{"formula": "KCaBe2(BO3)2F", "sg": "P-31c", "xc": "r²SCAN", "electron occupation of the 3p subshell per potassium atom": 5.9, "occupied K 3p band center relative to the valence band maximum [eV]": -10.96, "electron occupation of the 2p subshell per boron atom": 1.1, "occupied B 2p band center relative to the valence band maximum [eV]": -3.95, "electron occupation of the 2p subshell per oxygen atom": 5.0, "occupied O 2p band center relative to the valence band maximum [eV]": -2.28}
{"formula": "V12Si3P", "sg": "Pmmm", "xc": "r²SCAN", "electron occupation of the 3d subshell per vanadium atom": 4.1, "DOS-weighted average of E − EF over occupied V 3d states [eV]": -1.55, "electron occupation of the 3p subshell per silicon atom": 3.2, "DOS-weighted average of E − EF over occupied Si 3p states [eV]": -3.51, "electron occupation of the 3p subshell per phosphorus atom": 3.8, "DOS-weighted average of E − EF over occupied P 3p states [eV]": -4.87}
{"formula": "Cm2Br3", "sg": "C2/m, No. 12", "xc": "HSE", "computed minimum direct band gap [eV]": 1.20, "computed energy gap including spin-orbit interaction [eV]": 1.09}
{"formula": "LiAgPtCl6", "sg": "P-31c, No. 163", "xc": "r²SCAN shifted to the HSE06 gap", "long-wavelength limit of the optical refractive index n∞": 2.25, "optical dielectric constant": 5.05, "n at 589 nm": 2.52, "long-wavelength birefringence": 0.028, "birefringence at a wavelength of 589 nm": 0.066, "optical absorption edge at 1 μm⁻¹ (direct transitions only) [eV]": 2.65}
{"formula": "Hf4InC3", "sg": "P63/mmc, No. 194", "xc": "r²SCAN", "DOS at the Fermi level [per eV per atom]": 0.19}
{"formula": "FeAuSn2", "sg": "P-3m1, No. 164", "xc": "r²SCAN", "DOS at the Fermi level (SOC included) [per eV per atom]": 0.41}
{"formula": "orthorhombic RuP2(010)/tetragonal NiSi3P4(102) interface", "xc": "r²SCAN+rVV10", "work of separation (WoS) [J m⁻²]": 2.37, "shortest distance across the interface [Å]": 2.22, "interface dipole (ID) [eV]": -0.01}
{"formula": "La2InSi", "sg": "Amm2, No. 38", "xc": "r²SCAN", "mean atomic volume [Å³/atom]": 29}